First-principles data

r2SCAN gives Nb3Fe8In in P3m1, No. 156 a modulus of rigidity of 82.6 GPa, a tensile modulus of 210 GPa, a Poisson's ratio of 0.27, a ρ of 8.41 g/cc, a bulk modulus of 152 GPa and an elastic anisotropy (universal index) of 0.14. r2SCAN+rVV10 predicts that Cd2Zn2TeSe3 in C2, No. 5 has a modulus of rigidity of 20.2 GPa, a tensile modulus of 54.2 GPa, a Poisson's ratio of 0.34, a ρ of 5.62 g/cc, a bulk modulus of 56.8 GPa and an elastic anisotropy (universal index) of 0.97. r2SCAN gives Ba8SrPd4 in C2/m, No. 12 a modulus of rigidity of 7.3 GPa, a tensile modulus of 19.0 GPa, a Poisson's ratio of 0.30, a ρ of 4.41 g/cc, a bulk modulus of 15.6 GPa and an elastic anisotropy (universal index) of 0.65. r2SCAN gives UBN in Cmcm, No. 63 a modulus of rigidity of 145 GPa and a tensile modulus of 348 GPa. r2SCAN predicts that Cr6Co3NiSi2C2 in R-3m, No. 166 has a modulus of rigidity of 144 GPa and a tensile modulus of 357 GPa. r2SCAN+rVV10 gives CdGa4Sb4Se in R3m a modulus of rigidity of 30 GPa and a tensile modulus of 76 GPa. r2SCAN gives Ca3Au4Ge2 in C2/m, No. 12 a modulus of rigidity of 28.6 GPa, a tensile modulus of 75.5 GPa, a Poisson's ratio of 0.32, a ρ of 8.92 g/cc, a bulk modulus of 63.6 GPa and an elastic anisotropy (universal index) of 0.52. r2SCAN gives SmPdAl in Pnma, No. 62 a modulus of rigidity of 31.6 GPa, a tensile modulus of 85.5 GPa, a Poisson's ratio of 0.35, a ρ of 7.65 g/cc, a bulk modulus of 97.5 GPa and an elastic anisotropy (universal index) of 0.60.